{"formula": "Ca1 Cu1 S2 Se1 Y1", "sg": "Cmcm", "case": "electrons", "xc": "r²SCAN+SOC", "thermopower at 300 K for a doping level of 1e+18 cm⁻³ [μV K⁻¹]": -497, "thermopower at 300 K for a doping level of 1e+19 cm⁻³ [μV K⁻¹]": -301, "thermopower at 300 K for a doping level of 1e+20 cm⁻³ [μV K⁻¹]": -122, "thermopower at 300 K for a doping level of 1e+21 cm⁻³ [μV K⁻¹]": -30}
{"formula": "As4 Pd4 Zr3", "sg": "Pm", "case": "holes", "xc": "r²SCAN+SOC", "remark": "The undoped crystal's own electrons and holes change the coefficient by 10 μV/K or more up to 10²⁰ per cm³ at 300 K, up to 10²¹ at 600 K and up to 10²¹ at 900 K, and the second set's often at heavier doping and lower temperature too. Those values, of which some even have their sign reversed, hang on the overlap, and on giving electrons and holes the same relaxation time. r2SCAN can close a real gap. HSE06 gives these bands no gap", "thermopower at 300 K for a doping level of 1e+18 cm⁻³ [μV K⁻¹]": -3, "thermopower at 300 K for a doping level of 1e+19 cm⁻³ [μV K⁻¹]": -3, "thermopower at 300 K for a doping level of 1e+20 cm⁻³ [μV K⁻¹]": 1, "thermopower at 300 K for a doping level of 1e+21 cm⁻³ [μV K⁻¹]": 27}
{"formula": "Sr2MgH6", "sg": "P-3m1", "case": "electrons", "xc": "r²SCAN+SOC", "thermopower at 300 K for a doping level of 1e+18 cm⁻³ [μV K⁻¹]": -548, "thermopower at 300 K for a doping level of 1e+19 cm⁻³ [μV K⁻¹]": -352, "thermopower at 300 K for a doping level of 1e+20 cm⁻³ [μV K⁻¹]": -168, "thermopower at 300 K for a doping level of 1e+21 cm⁻³ [μV K⁻¹]": -49}
{"formula": "As1 Bi3 Te6", "sg": "R3m", "case": "electrons", "xc": "HSE06+SOC", "thermopower at 300 K for a doping level of 1e+18 cm⁻³ [μV K⁻¹]": -55, "thermopower at 300 K for a doping level of 1e+19 cm⁻³ [μV K⁻¹]": -99, "thermopower at 300 K for a doping level of 1e+20 cm⁻³ [μV K⁻¹]": -56}
{"formula": "Ba2 S1 Se1", "sg": "R-3m", "case": "electrons", "xc": "HSE06+SOC", "thermopower at 300 K for a doping level of 1e+18 cm⁻³ [μV K⁻¹]": -497, "thermopower at 300 K for a doping level of 1e+19 cm⁻³ [μV K⁻¹]": -301, "thermopower at 300 K for a doping level of 1e+20 cm⁻³ [μV K⁻¹]": -126, "thermopower at 300 K for a doping level of 1e+21 cm⁻³ [μV K⁻¹]": -31}
{"formula": "Ca3WO6", "sg": "C2/m", "case": "electrons", "xc": "HSE06+SOC", "thermopower at 300 K for a doping level of 1e+18 cm⁻³ [μV K⁻¹]": -620, "thermopower at 300 K for a doping level of 1e+19 cm⁻³ [μV K⁻¹]": -422, "thermopower at 300 K for a doping level of 1e+20 cm⁻³ [μV K⁻¹]": -232, "thermopower at 300 K for a doping level of 1e+21 cm⁻³ [μV K⁻¹]": -76}
{"formula": "As2 Be2 Mg1", "sg": "P-3m1", "case": "holes", "xc": "HSE06+SOC", "thermopower at 300 K for a doping level of 1e+18 cm⁻³ [μV K⁻¹]": 378, "thermopower at 300 K for a doping level of 1e+19 cm⁻³ [μV K⁻¹]": 195, "thermopower at 300 K for a doping level of 1e+20 cm⁻³ [μV K⁻¹]": 83, "thermopower at 300 K for a doping level of 1e+21 cm⁻³ [μV K⁻¹]": 31}
{"formula": "Na3 O3 S1 V1", "sg": "R3c", "case": "holes", "xc": "r²SCAN+SOC", "remark": "The holes are so heavy that they may hop rather than move in bands, which the calculation assumes", "thermopower at 300 K for a doping level of 1e+18 cm⁻³ [μV K⁻¹]": 772, "thermopower at 300 K for a doping level of 1e+19 cm⁻³ [μV K⁻¹]": 574, "thermopower at 300 K for a doping level of 1e+20 cm⁻³ [μV K⁻¹]": 377, "thermopower at 300 K for a doping level of 1e+21 cm⁻³ [μV K⁻¹]": 187}
{"formula": "Se5 Ti1", "sg": "Cmcm", "case": "holes", "xc": "r²SCAN+SOC", "remark": "The undoped crystal's own electrons and holes change the coefficient by 10 μV/K or more up to 10¹⁹ per cm³ at 300 K, up to 10¹⁹ at 600 K and up to 10²⁰ at 900 K, and the second set's often at heavier doping and lower temperature too. Those values, of which some even have their sign reversed, hang on the gap, and on giving electrons and holes the same relaxation time. r2SCAN usually makes a gap too narrow", "thermopower at 300 K for a doping level of 1e+18 cm⁻³ [μV K⁻¹]": 44, "thermopower at 300 K for a doping level of 1e+19 cm⁻³ [μV K⁻¹]": 172, "thermopower at 300 K for a doping level of 1e+20 cm⁻³ [μV K⁻¹]": 43}
{"formula": "CrB-type VB", "case": "electrons", "xc": "r²SCAN+SOC", "remark": "The undoped crystal's own electrons and holes change the coefficient by 10 μV/K or more up to 10²¹ per cm³ at 300 K, up to 10²¹ at 600 K and up to 10²¹ at 900 K, and the second set's often at heavier doping and lower temperature too. Those values hang on the overlap, and on giving electrons and holes the same relaxation time. r2SCAN can close a real gap. HSE06 gives these bands no gap", "thermopower at 300 K for a doping level of 1e+18 cm⁻³ [μV K⁻¹]": -19, "thermopower at 300 K for a doping level of 1e+19 cm⁻³ [μV K⁻¹]": -19, "thermopower at 300 K for a doping level of 1e+20 cm⁻³ [μV K⁻¹]": -18, "thermopower at 300 K for a doping level of 1e+21 cm⁻³ [μV K⁻¹]": -16}
{"formula": "Li2MgSi", "sg": "P-43m", "case": "electrons", "xc": "HSE06+SOC", "thermopower at 300 K for a doping level of 1e+18 cm⁻³ [μV K⁻¹]": -506, "thermopower at 300 K for a doping level of 1e+19 cm⁻³ [μV K⁻¹]": -309, "thermopower at 300 K for a doping level of 1e+20 cm⁻³ [μV K⁻¹]": -127, "thermopower at 300 K for a doping level of 1e+21 cm⁻³ [μV K⁻¹]": -30}
{"formula": "P4 Sr3 Zn2", "sg": "C2/m", "case": "holes", "xc": "r²SCAN+SOC", "remark": "The undoped crystal's own electrons and holes change the coefficient by 10 μV/K or more up to 10²⁰ per cm³ at 300 K, up to 10²⁰ at 600 K and up to 10²⁰ at 900 K, and the second set's often at heavier doping and lower temperature too. Those values, of which some even have their sign reversed, hang on the overlap, and on giving electrons and holes the same relaxation time. r2SCAN can close a real gap. HSE06 gives these bands a gap of 0.26 eV", "thermopower at 300 K for a doping level of 1e+18 cm⁻³ [μV K⁻¹]": -5, "thermopower at 300 K for a doping level of 1e+19 cm⁻³ [μV K⁻¹]": 2, "thermopower at 300 K for a doping level of 1e+20 cm⁻³ [μV K⁻¹]": 50, "thermopower at 300 K for a doping level of 1e+21 cm⁻³ [μV K⁻¹]": 13}